Simulation summary

We ran PBEsol+DMFT on tetragonal Mg-Hf-Ti compound Mg<sub>2</sub>Hf<sub>2</sub>Ti [I4/mmm] and found that its Sommerfeld constant is 9.135 mJ/(mol K²).